| crystal | symmetry | system | functional | result |
|---|---|---|---|---|
| monoclinic PtSSe | C2/m | +1.2% biaxial strain in the (100) plane | optPBE-vdW | lowest optical phonon at the zone centre (negative if imaginary) 92.59 cm⁻¹ |
| rhombohedral Ga3Al2N4Sb | R3m | - | DFT-r2SCAN | lowest optical phonon at the zone centre (negative if imaginary) 36.66 cm⁻¹ |
| rhombohedral ThOsH6 | R-3m | - | SevenNet-l3i5 (machine-learned potential) | lowest optical phonon at the zone centre (negative if imaginary) -106.6 cm⁻¹ |
| CaCdSn2O6 | Imm2 | on the lattice of CaMgSn2O6 | DFT-r2SCAN | lowest optical phonon at the zone centre (negative if imaginary) 57.91 cm⁻¹; mean electronic relative permittivity 4.107; long-wavelength refractive index (mean over directions) 2.027 |